Calculated properties

derived from G0W0 with the Bethe-Salpeter equation (from r²SCAN) run on Ba2HfSnO6 (P4/mmm) finished: computed absolute offset of the optical energy gap from 5.2 eV = 0.12 eV